{"compound": "RbFePaO4", "space_group": "Imma, No. 74", "method": "r²SCAN+U shifted to the HSE06 gap", "RI at 589 nm (along a)": 2.00, "n (E ∥ b, λ = 589 nm)": 1.88, "refractive index along the c axis at 589 nm": 2.02}